Computed values

At the r2SCAN+rVV10 shifted to the HSE06 gap level, Cl₄Cs₂Hg₂Mn (I4/mmm) shows a calculated absorption onset relative to the band gap of 0.42 eV, a direct absorption onset at α = 10 μm⁻¹ of 3.50 eV, a direct absorption coefficient at 589 nm of 0.00 per μm and a maximum theoretical PV efficiency for a 0.5-micrometer-thick absorber (direct absorption only) of 7.6 %.
According to r2SCAN+U shifted to the HSE06 gap, Sr3Hf2VO9 (C2/m) has a calculated absorption onset relative to the band gap of 1.57 eV, a direct absorption onset at α = 10 μm⁻¹ of 4.64 eV, a direct absorption coefficient at 589 nm of 0.00 per μm and a maximum theoretical PV efficiency for a 0.5-micrometer-thick absorber (direct absorption only) of 0.5 %.
According to r2SCAN+U+rVV10 shifted to the HSE06 gap, RbLi2MnCl6 (P1) has a calculated absorption onset relative to the band gap of 0.17 eV, a direct absorption onset at α = 10 μm⁻¹ of 2.14 eV, a direct absorption coefficient at 589 nm of 7.3 per μm and a maximum theoretical PV efficiency for a 0.5-micrometer-thick absorber (direct absorption only) of 18.2 %.
At the r2SCAN+U shifted to the HSE06 gap level, CoCuGaO₄ (Imma) shows a calculated absorption onset relative to the band gap of 0.27 eV, a direct absorption onset at α = 10 μm⁻¹ of 2.09 eV, a direct absorption coefficient at 589 nm of 12 per μm and a maximum theoretical PV efficiency for a 0.5-micrometer-thick absorber (direct absorption only) of 21.7 %.
According to r2SCAN+rVV10 shifted to the HSE06 gap, C₂H₉ClFeN₃O₃S (P1̄) has a calculated absorption onset relative to the band gap of 0.04 eV, a direct absorption onset at α = 10 μm⁻¹ of 2.85 eV, a direct absorption coefficient at 589 nm of 0.00 per μm and a maximum theoretical PV efficiency for a 0.5-micrometer-thick absorber (direct absorption only) of 9.6 %.
According to r2SCAN+U shifted to the HSE06 gap, MoO₇Pr₃ (P2₁2₁2₁) (remark: 4f levels left out) has a calculated absorption onset relative to the band gap of 0.17 eV, a direct absorption onset at α = 10 μm⁻¹ of 3.47 eV, a direct absorption coefficient at 589 nm of 0.00 per μm and a maximum theoretical PV efficiency for a 0.5-micrometer-thick absorber (direct absorption only) of 9.8 %.
According to r2SCAN+rVV10 shifted to the HSE06 gap, ordered LiGa₀.₅Al₀.₅Te₂ (I4̄) has a calculated absorption onset relative to the band gap of 0.50 eV, a direct absorption onset at α = 10 μm⁻¹ of 3.11 eV, a direct absorption coefficient at 589 nm of 0.00 per μm and a maximum theoretical PV efficiency for a 0.5-micrometer-thick absorber (direct absorption only) of 3.9 %.
At the r2SCAN shifted to the HSE06 gap level, In6IrO12 (R-3) shows a calculated absorption onset relative to the band gap of 0.07 eV, a direct absorption onset at α = 10 μm⁻¹ of 2.20 eV, a direct absorption coefficient at 589 nm of 7.2 per μm and a maximum theoretical PV efficiency for a 0.5-micrometer-thick absorber (direct absorption only) of 21.7 %.
According to r2SCAN+rVV10 shifted to the HSE06 gap, ordered Mg₀.₂₅Hg₀.₅Cd₀.₂₅Te (I4̄2m) has a calculated absorption onset relative to the band gap of 0.04 eV, a direct absorption onset at α = 10 μm⁻¹ of 2.27 eV, a direct absorption coefficient at 589 nm of 7.3 per μm and a maximum theoretical PV efficiency for a 0.5-micrometer-thick absorber (direct absorption only) of 31.3 %.
At the r2SCAN+rVV10 shifted to the HSE06 gap level, Cl₄InKSn (I4mm) shows a calculated absorption onset relative to the band gap of 0.00 eV, a direct absorption coefficient at 589 nm of 0.00 per μm and a maximum theoretical PV efficiency for a 0.5-micrometer-thick absorber (direct absorption only) of 19.7 %.
According to r2SCAN+rVV10 shifted to the HSE06 gap, Np₂Rb₃S₆Y (C2/m) has a calculated absorption onset relative to the band gap of 0.27 eV, a direct absorption onset at α = 10 μm⁻¹ of 2.14 eV, a direct absorption coefficient at 589 nm of 9.6 per μm and a maximum theoretical PV efficiency for a 0.5-micrometer-thick absorber (direct absorption only) of 22.1 %.
According to r2SCAN+rVV10 shifted to the HSE06 gap, ordered Ba₀.₅Sr₀.₅Sb (P6̄2m) has a calculated absorption onset relative to the band gap of 0.98 eV, a direct absorption onset at α = 10 μm⁻¹ of 2.07 eV and a maximum theoretical PV efficiency for a 0.5-micrometer-thick absorber (direct absorption only) of 8.4 %.
At the r2SCAN shifted to the HSE06 gap level, AlMg₃Sb₃ (Pnma) shows a calculated absorption onset relative to the band gap of 1.01 eV, a direct absorption onset at α = 10 μm⁻¹ of 1.56 eV, a direct absorption coefficient at 589 nm of 28 per μm and a maximum theoretical PV efficiency for a 0.5-micrometer-thick absorber (direct absorption only) of 1.1 %.
At the r2SCAN+U shifted to the HSE06 gap level, CrO₈V₃ (Cm) shows a calculated absorption onset relative to the band gap of 0.04 eV, a direct absorption onset at α = 10 μm⁻¹ of 0.75 eV, a direct absorption coefficient at 589 nm of 11 per μm and a maximum theoretical PV efficiency for a 0.5-micrometer-thick absorber (direct absorption only) of 22.6 %.
At the r2SCAN+rVV10 shifted to the HSE06 gap level, C₁₂H₁₀Br₂Se₂ (P2₁) shows a calculated absorption onset relative to the band gap of 0.05 eV, a direct absorption onset at α = 10 μm⁻¹ of 2.87 eV, a direct absorption coefficient at 589 nm of 0.00 per μm and a maximum theoretical PV efficiency for a 0.5-micrometer-thick absorber (direct absorption only) of 13.1 %.
At the r2SCAN+rVV10 shifted to the HSE06 gap level, ordered WSe₀.₅S₁.₅ (P6̄m2) shows a calculated absorption onset relative to the band gap of 0.65 eV, a direct absorption onset at α = 10 μm⁻¹ of 2.25 eV, a direct absorption coefficient at 589 nm of 2.4 per μm and a maximum theoretical PV efficiency for a 0.5-micrometer-thick absorber (direct absorption only) of 14.2 %.
At the r2SCAN shifted to the HSE06 gap level, BaP₁₀ (Cmc2₁) shows a calculated absorption onset relative to the band gap of 0.11 eV, a direct absorption onset at α = 10 μm⁻¹ of 2.64 eV, a direct absorption coefficient at 589 nm of 2.8 per μm and a maximum theoretical PV efficiency for a 0.5-micrometer-thick absorber (direct absorption only) of 20.2 %.
According to r2SCAN+rVV10 shifted to the HSE06 gap, La₂OSe₂ (Pnma) has a calculated absorption onset relative to the band gap of 0.48 eV, a direct absorption onset at α = 10 μm⁻¹ of 3.42 eV, a direct absorption coefficient at 589 nm of 0.00 per μm and a maximum theoretical PV efficiency for a 0.5-micrometer-thick absorber (direct absorption only) of 4.5 %.
According to r2SCAN shifted to the HSE06 gap, ordered Cs₀.₂₅Rb₀.₇₅Au (R3̄m) has a calculated absorption onset relative to the band gap of 1.28 eV, a direct absorption onset at α = 10 μm⁻¹ of 2.17 eV, a direct absorption coefficient at 589 nm of 7.2 per μm and a maximum theoretical PV efficiency for a 0.5-micrometer-thick absorber (direct absorption only) of 4.3 %.
At the r2SCAN shifted to the HSE06 gap level, PdPt₃S₆Tl₂ (P3̄m1) shows a calculated absorption onset relative to the band gap of 0.02 eV, a direct absorption onset at α = 10 μm⁻¹ of 1.09 eV, a direct absorption coefficient at 589 nm of 29 per μm and a maximum theoretical PV efficiency for a 0.5-micrometer-thick absorber (direct absorption only) of 25.5 %.
At the r2SCAN+rVV10 shifted to the HSE06 gap level, Na2CeTbSe4 (P2/m) (remark: 4f levels left out) shows a calculated absorption onset relative to the band gap of 0.20 eV, a direct absorption onset at α = 10 μm⁻¹ of 4.95 eV, a direct absorption coefficient at 589 nm of 0.00 per μm and a maximum theoretical PV efficiency for a 0.5-micrometer-thick absorber (direct absorption only) of 4.6 %.
According to r2SCAN+rVV10 shifted to the HSE06 gap, Br₉C₂Pr₅ (P2₁/c) (remark: 4f levels left out) has a calculated absorption onset relative to the band gap of 0.02 eV, a direct absorption onset at α = 10 μm⁻¹ of 2.52 eV, a direct absorption coefficient at 589 nm of 0.00 per μm and a maximum theoretical PV efficiency for a 0.5-micrometer-thick absorber (direct absorption only) of 19.1 %.
According to r2SCAN shifted to the HSE06 gap, Li₂O₆PaRu (R3̄) has a calculated absorption onset relative to the band gap of 0.35 eV, a direct absorption onset at α = 10 μm⁻¹ of 2.94 eV, a direct absorption coefficient at 589 nm of 0.00 per μm and a maximum theoretical PV efficiency for a 0.5-micrometer-thick absorber (direct absorption only) of 8.2 %.
At the r2SCAN shifted to the HSE06 gap level, CuLi₂S₄Si (Pmn2₁) shows a calculated absorption onset relative to the band gap of 0.05 eV, a direct absorption onset at α = 10 μm⁻¹ of 1.32 eV, a direct absorption coefficient at 589 nm of 14 per μm and a maximum theoretical PV efficiency for a 0.5-micrometer-thick absorber (direct absorption only) of 31.3 %.